Calculated properties

Q: What does DFT-r2SCAN give for tetragonal La₂YIn₃ (P4/mmm, No. 123)?
A: The spectral reflectance R(λ) at 450 nm is 60 %, the spectral reflectance R(λ) at 550 nm is 60 %, the spectral reflectance R(λ) at 633 nm is 60 % and the spectral reflectance R(λ) at 650 nm is 61 %.

Task: estimate the DFT-r2SCAN result for TaNbFe2 (P4/mmm).
Answer: spectral reflectance R(λ) at 450 nm 54 %, spectral reflectance R(λ) at 550 nm 53 %, spectral reflectance R(λ) at 633 nm 54 % and spectral reflectance R(λ) at 650 nm 54 %